Formula & Symmetry & Method & Result \\
\hline
tetragonal LaNbMnGe2 & I-4m2, #119 & DFT (r2SCAN) & bare intraband plasma frequency ħω_p 2.13 eV; lowest of the three principal unscreened plasma energies 2.02 eV; lowest volume plasmon energy E_p 15.27 eV; solar absorptivity of the opaque material 51 %; T_vis of a 10 nm film 24 %; width of the hyperbolic frequency range 0.00 eV \\
KSrRhH6 & F-43m & DFT (PBEsol) & lowest zone-centre optic mode frequency (negative when imaginary) 119.8 cm-1; relative permittivity ε_r (electronic contribution, averaged over directions) 3.735; orientationally averaged refractive index in the long-wavelength limit 1.933; birefringence (n_e − n_o) 0.000 \\
rhombohedral BaAu6Zn12 & R-3m, #166 & DFT (r2SCAN) & perceptual lightness L* 86; CIE a* -1; CIELAB b* 1; chroma in the CIE L*a*b* colour space 1 \\
tetragonal LaYAg & I4mm, #107 & DFT (r2SCAN) & width of the hyperbolic frequency range 0.00 eV; ⟨ε_2^inter⟩ (800–2500 nm) 29 \\